Simulation summary

germanium monosulfide (GeS) [P213] by HSE06 hybrid DFT → unit-cell volume (8 atoms) 184.2 Å³
VPaSiO7 [P213] by r2SCAN meta-GGA → unit-cell volume 736.0 Å³, number of formula units Z 4, volume per atom 18.40 Å³